{"compound": "cubic ZnGa₂O₄(110)/cubic GaAs(110) interface", "method": "r2SCAN+rVV10", "work of separation [J/m²]": 1.19, "shortest distance across [Å]": 1.94, "interface dipole [eV]": 0.14}
{"compound": "tetragonal Bi₂OS₂(001)/monoclinic Y₂Si₂O₇(110) interface", "method": "r2SCAN+rVV10", "work of separation [J/m²]": 0.56, "shortest distance across [Å]": 2.71, "interface dipole [eV]": 0.03}